Computed values

Calculations on Cr3Mg3S8V2 (C2) with r2SCAN meta-GGA yield a unit cell volume of 539.5 Å³ and a number of atoms in the cell of 32. Calculations on AuGaZn (P-62m) with DFT (PBEsol) yield a unit cell volume of 147.7 Å³ and a number of formula units Z of 3. Calculations on alpha-lead monoxide (P4/nmm) with vdW-DF3-opt1 yield a unit cell volume (Z = 2) of 79.58 Å³. Calculations on AsO12P2Y3 (C222) with MACE-MPA-0 (machine-learned potential) yield a unit cell volume of 777.7 Å³ and a number of atoms in the cell of 36. With PET-OMAD-S (machine-learned potential), we obtain for ordered Sc0.5Al0.5N (Pmmn) a unit cell volume of 78.29 Å³ and a number of atoms in the cell of 8. With DFT (PBE), we obtain for BeCo2Tm2Zn (P21/m) a unit cell volume (12 atoms) of 192.1 Å³. Calculations on In3SeF7 (P3m1) with DFT-LDA yield a unit cell volume (11 atoms) of 218.0 Å³. With MACE-MPA-0 (machine-learned potential), we obtain for HfN4Sc4 (R-3m) a unit cell volume (hexagonal axes) of 352.7 Å³ and a number of formula units Z of 3. Calculations on AlBiLaO6Sc (R3) with DFT (PBE) yield a unit cell volume (hexagonal axes) of 401.7 Å³ and a number of formula units Z of 3. With MS0, we obtain for Ca2Cl3Cs2FH2 (Fmmm) a unit cell volume of 1036 Å³ and a number of atoms in the cell of 40. With DFT (PBEsol), we obtain for HgV (Pm-3m) (remark: not the ground state) a unit cell volume of 34.41 Å³, a number of formula units Z of 1 and a volume per atom of 17.21 Å³. With r2SCAN+rVV10, we obtain for Br8Tb5 (C2/m) a unit cell volume (Z = 2) of 788.6 Å³. Calculations on ordered Mg0.125Cd0.25Zn0.625O (Pm) with AM05 yield a unit cell volume (16 atoms) of 204.9 Å³. Calculations on HfTaN2 (P-6m2) with DFT (PBEsol) yield a unit cell volume of 43.51 Å³ and a number of atoms in the cell of 4. Calculations on CaCdZn10 (P6/mmm) with PET-OMAD-S (machine-learned potential) yield a unit cell volume of 196.5 Å³ and a number of atoms in the cell of 12. With DFT-LDA, we obtain for CdCoS2 (P-4m2) (remark: not the ground state; doubtful: it relaxed to a cell whose proportions differ from the given one's by over 8%) a unit cell volume of 75.39 Å³ and a number of atoms in the cell of 4. With EAM (force field), we obtain for gamma′-Co3Ta a unit cell volume of 49.33 Å³ and a number of formula units Z of 1. Calculations on CrMn2Si (I4/mmm) with SevenNet-l3i5 (machine-learned potential) (remark: doubtful: it relaxed to a cell whose proportions differ from the given one's by over 8%) yield a unit cell volume (Z = 4) of 182.9 Å³. With DFT-LDA, we obtain for SiTeS (Ima2) a unit cell volume of 332.2 Å³ and a number of formula units Z of 4. Calculations on AgCrPd6 (P4/mmm) with r2SCAN meta-GGA yield a unit cell volume of 120.6 Å³, a number of formula units Z of 1 and a volume per atom of 15.08 Å³. Calculations on Ba2NbO6Sc (P4/mmm) with SevenNet-0 (machine-learned potential) yield a unit cell volume of 145.6 Å³ and a number of formula units Z of 1. With r2SCAN+D3(BJ)-ATM, we obtain for Cl6FrRbTi (F-43m) a unit cell volume (Z = 4) of 1053 Å³. With N12, we obtain for In4GaP2Sb3 (R3m) a unit cell volume (hexagonal axes) of 883.1 Å³ and a number of formula units Z of 3. With HSE06 hybrid DFT, we obtain for ordered CdTe0.125S0.875 (F-43m) a unit cell volume of 1701 Å³, a number of atoms in the cell of 64 and a volume per atom of 26.58 Å³.